Simulation summary

With r2SCAN, we obtain for trigonal FePt2O6 (space group P-31m) a mean on site force constant (Fe) of 107 N/m, a mean on site force constant (Pt) of 663 N/m and a mean on site force constant (O) of 227 N/m. Calculations on monoclinic CoZrBr6 (space group C2/c) with r2SCAN+U+rVV10 yield a mean on site force constant (Co) of 77 N/m, a mean on site force constant (Zr) of 181 N/m and a mean on site force constant (Br) of 76 N/m. Calculations on orthorhombic Cs2CdBr4 (space group Pnma) with r2SCAN+rVV10 yield a mean on site force constant (Cs) of 22 N/m, a mean on site force constant (Cd) of 112 N/m and a mean on site force constant (Br) of 49 N/m. Calculations on rutile MnO2 with r2SCAN+U yield a mean on site force constant (Mn) of 431 N/m and a mean on site force constant (O) of 266 N/m. With r2SCAN, we obtain for trigonal Ag5MgSbO6 (space group P-31c) a mean on site force constant (Ag) of 117 N/m, a mean on site force constant (Mg) of 134 N/m, a mean on site force constant (Sb) of 489 N/m and a mean on site force constant (O) of 187 N/m. With r2SCAN+rVV10, we obtain for rhombohedral GaS (space group R3m) a mean on site force constant (Ga) of 170 N/m and a mean on site force constant (S) of 153 N/m. Calculations on 3R-TaSe2 (space group R3m) with r2SCAN+rVV10 yield a mean on site force constant (Ta) of 234 N/m and a mean on site force constant (Se) of 160 N/m. With r2SCAN+rVV10, we obtain for tetragonal AuInTe2 (space group I-42m) a mean on site force constant (Au) of 104 N/m, a mean on site force constant (In) of 100 N/m and a mean on site force constant (Te) of 114 N/m. With r2SCAN+U+rVV10, we obtain for trigonal MnSn2I6 (space group P-31m) a mean on site force constant (Mn) of 46 N/m, a mean on site force constant (Sn) of 55 N/m and a mean on site force constant (I) of 44 N/m. Calculations on orthorhombic Cs2Pt3Se4 (space group Fmmm) with r2SCAN+rVV10 yield a mean on site force constant (Cs) of 26 N/m, a mean on site force constant (Pt) of 191 N/m and a mean on site force constant (Se) of 145 N/m. Calculations on RbK2Br3 (space group P-3m1) with r2SCAN+rVV10 yield a mean on site force constant (Rb) of 33 N/m, a mean on site force constant (K) of 31 N/m and a mean on site force constant (Br) of 31 N/m. With r2SCAN, we obtain for Pd2In2O7 pyrochlore a mean on site force constant (Pd) of 629 N/m, a mean on site force constant (In) of 191 N/m and a mean on site force constant (O) of 245 N/m. With r2SCAN, we obtain for tetragonal Hf2FeNiBi2 (space group I-42d) a mean on site force constant (Hf) of 169 N/m, a mean on site force constant (Fe) of 184 N/m, a mean on site force constant (Ni) of 137 N/m and a mean on site force constant (Bi) of 186 N/m. Calculations on triclinic MnP2O7 (space group P-1) with r2SCAN+U yield a mean on site force constant (Mn) of 494 N/m, a mean on site force constant (P) of 957 N/m and a mean on site force constant (O) of 375 N/m. Calculations on tetragonal Ca2CuO2F2 (space group I4/mmm) with r2SCAN yield a mean on site force constant (Ca) of 126 N/m, a mean on site force constant (Cu) of 244 N/m, a mean on site force constant (O) of 152 N/m and a mean on site force constant (F) of 88 N/m. With r2SCAN, we obtain for monoclinic Na3NpO4(OH)2·2H2O (space group P21/c) a mean on site force constant (Na) of 47 N/m, a mean on site force constant (Np) of 908 N/m, a mean on site force constant (O) of 303 N/m and a mean on site force constant (H) of 239 N/m.